Q: What does r²SCAN+U give for Cu(IO3)2 (space group P21) (remark: with a line 83% as strong at 694 cm⁻¹)?
A: The position of the strongest IR band is 722 1/cm.